{"formula": "Ba2SbTaO6", "sg": "P4/mmm", "xc": "MACE-MPA-0 (machine-learned potential)", "cell volume (Z = 1) [Å³]": 156.3}
{"formula": "mercurous fluoride", "sg": "I4/mmm", "xc": "PET-MAD (a learned potential that was trained on r²SCAN), at its own relaxed structure and not DFT's", "unit cell volume [Å³]": 149.6, "number of atoms in the cell": 8, "volume per atom [Å³]": 18.70}
{"formula": "tetragonal LaOCl", "sg": "P4/nmm", "xc": "DFT (PBE)", "conventional cell volume (6 atoms) [Å³]": 119.1}
{"formula": "FeCoPt", "sg": "P3m1", "xc": "EAM (force field)", "unit-cell volume (Z = 1) [Å³]": 36.89, "volume per atom [Å³]": 12.30}
{"formula": "YAg2P2", "sg": "I4/mmm", "xc": "PET-OMat-S (machine-learned potential)", "conventional cell volume [Å³]": 189.1, "number of atoms in the cell": 10}
{"formula": "ordered Sc0.8In0.2N", "sg": "Immm", "xc": "SevenNet-0 (machine-learned potential)", "unit cell volume [Å³]": 235.2, "number of atoms in the cell": 20}
{"formula": "PbS3", "sg": "Aea2", "xc": "r²SCAN+rVV10", "conventional cell volume [Å³]": 391.8, "number of formula units Z": 4}
{"formula": "CaScS2", "sg": "R-3m", "xc": "DFT (PBEsol)", "volume of the unit cell (hexagonal axes, 12 atoms) [Å³]": 230.9}
{"formula": "CaMgAu5", "sg": "I-4m2", "xc": "DFT (PBEsol)", "volume of the unit cell [Å³]": 265.0, "number of atoms in the cell": 14, "volume per atom [Å³]": 18.93}
{"formula": "HgGaSCl", "sg": "P3m1", "xc": "r²SCAN+rVV10", "cell volume [Å³]": 102.1, "number of formula units Z": 1}
{"formula": "MnFe3Te4", "sg": "P-42m", "xc": "r2SCAN meta-GGA", "remark": "doubtful", "volume of the conventional unit cell (Z = 1) [Å³]": 218.1}
{"formula": "Ca3InPd4", "sg": "Im-3m", "xc": "mBEEF", "conventional cell volume [Å³]": 327.9, "number of formula units Z": 2}